formula & symmetry & theory & largest acousto-optic figure of merit for longitudinal sound [10⁻¹⁵ s³/kg] & largest Brillouin figure n⁷p²/ρv [10⁻⁹ m² s/kg] & change of the mean refractive index with pressure [10⁻³ per GPa] & largest stress-optic coefficient [per TPa] \\
\hline
CaLu2O4 & Pnma, no. 62 & DFT-r2SCAN & 1.17 & 40.3 & 2.91 & 1.96 \\
KNaLaTaO5 & P4/nmm & r²SCAN+rVV10 & 1.62 & 62.2 & 4.02 & 3.76 \\